Computed values

crystal, symmetry, method, volume [Å³/atom]
Sc6PdAl3, P2_1/m, r2SCAN meta-GGA, 20.1